DFT results

FrLuF4 (C2/c, #15) / r2SCAN meta-GGA / d_NN(Lu–F) 2.05 Å / d_NN(Fr–F) 3.00 Å
F-43m CuCl (110)/Fd-3m Si (110) heterojunction, coincidence cell 2 / r2SCAN+rVV10 with dielectric-dependent hybrid r2SCAN band edges (remark: this method missed its lab check) / ΔE_c (CuCl relative to Si) 1.47 eV
Sm3NpN4 (P2/c, #13) / r2SCAN meta-GGA / volume per atom 15.8 Å3/atom
K2CaNiF6 (Fm-3m, #225) / r2SCAN+U / E_above_hull 21 meV atom⁻¹ / mass density 3.25 g/cc
AuAsTe (Pca21, #29), holes / r2SCAN+SOC (remark: The undoped crystal's own electrons and holes change the coefficient by 10 μV/K or more up to 10¹⁸ per cm³ at 600 K and up to 10¹⁹ at 900 K, and the second set's often at heavier doping and lower temperature too. Those values, of which some even have their sign reversed, hang on the gap, and on giving electrons and holes the same relaxation time. r2SCAN usually makes a gap too narrow. HSE06 gives these bands a gap of 0.72 eV) / maximum power factor per unit relaxation time (PF/τ) at 300 K 16 ×10¹⁰ W/(m K² s) / maximum power factor per unit relaxation time (PF/τ) at 600 K 41 ×10¹⁰ W/(m K² s) / maximum power factor per unit relaxation time (PF/τ) at 900 K 66 ×10¹⁰ W/(m K² s)
As2SeS2 (P21/c, #14), germanium dopant on an arsenic site (Ge(As)), 4e site at (0.29, 0.67, 0.98), most favorable growth conditions for the defect / r2SCAN+rVV10 with HSE06 band edges / E_f(q = +1, E_F = E_VBM) 0.73 eV / E_f(q = 0, E_F = E_VBM) 1.07 eV / E_f(q = -1, E_F = E_VBM) 1.80 eV
BaGe (Cmcm) / r2SCAN meta-GGA / dimensionless electron–phonon coupling (EPC) strength λ 0.18 / relative contribution of the three lowest phonon branches to λ 24 % / superconducting transition temperature 0.00 K / T_c (anisotropic) 0.00 K / Sommerfeld constant γ including the electron-phonon factor (1 + λ) 1.4 mJ/(K² mol of formula units) / electronic density of states N(E_F) for both spin directions 0.25 per eV per atom
amorphous Al73Si27 oxynitride with 47% N / r2SCAN with HSE06's shift (remark: a learned potential made the glass) / calculated optical band gap (Tauc) 4.662 eV / refractive index at 633 nm 1.866
MnFeO(BO3) (Pnma) / r2SCAN+U and HSE06 / electronic contribution to the dielectric constant 4.43 / ionic contribution to the dielectric constant 10.8 / index of refraction 2.10 / Δn 0.051 / sub-bandgap reflectance 0.127 / optical polarizability 9.07 Å³ per formula unit
Co2NiPt (Pmm2, #25) / r2SCAN meta-GGA / volume magnetization μ_0M 1.23 T / spin polarisation P(E_F) -72 %
BaMg2Si2O7 (C2/c), at 300 K / r2SCAN meta-GGA / phonon frequency below which 50% of the heat is carried 48 cm^-1 / phonon frequency below which 90% of the heat is carried 309 cm^-1
Ba4GaON3 (Pbca, #61) / r2SCAN meta-GGA / d_NN(Ga–N) 1.88 Å / d_NN(Ba–O) 2.56 Å / d_NN(Ba–N) 2.59 Å
a-Si0.72Ca0.17Y0.11O1.291N0.323 / r2SCAN+rVV10 (remark: a learned potential made the glass) / mean Born charge of Ca 2.42 e / mean Born charge of N -2.16 e / mean Born charge of O -1.85 e / mean Born charge of Si 3.16 e / mean Born charge of Y 3.56 e
Mg5RhAu4 (P4/mmm, #123) / r2SCAN meta-GGA / shear elastic modulus 37.9 GPa / Young's modulus 101 GPa / Poisson's ratio σ 0.33 / mass density 9.96 g/cc / bulk modulus 98.7 GPa / A^U 2.0
Mo3Te4 (R-3, #148) / r2SCAN meta-GGA / principal component of the electric field gradient at the molybdenum site 2.70 ×10²¹ V/m² / EFG asymmetry parameter η at the Mo site 0.26 / unsigned quadrupole coupling constant (QCC) of Mo 1.44 MHz / highest NQR transition frequency for Mo 0.425 MHz
Pnnm CuSe2 (010) on F-43m ZnS (100) / r2SCAN+rVV10 / minimum atom–atom distance between film and substrate 2.54 Å / dipole potential step across the interface -0.49 eV